## LiTlZnTe2 in C2/m
r²SCAN+rVV10 results
computed bandgap: 1.6 eV

## CaNi₄O₆ in Cmcm, #63
r²SCAN+U results
minimum nickel–oxygen bond distance d_min: 1.88 Å
minimum calcium–oxygen bond distance d_min: 2.25 Å

## Y2MnFeO6 in P21/c
HSE06, on the structure from r²SCAN+U, of the electrons alone, at long wavelengths results
n: 2.234
birefringence δ: 0.080

## K₅Na₃Mo₄O₁₆ in P1, #1, Mg(Na) center, site 1a at 0.7 0.36 0.08
r²SCAN with HSE06 band edges results
remark: further charges may be stable
emission bandwidth at 300 K for hole capture by a center of charge 0: 0.75 eV